{"compound": "Zr2Co2Sn", "space_group": "P4/mbm", "system": "(100) surface, 3.5 Å film", "method": "r²SCAN", "surface energy [J/m2]": 1.86}